Simulation summary

With r2SCAN, we obtain for RhSb3 (Im-3) a Rh–Sb nearest-neighbor distance of 2.63 Å.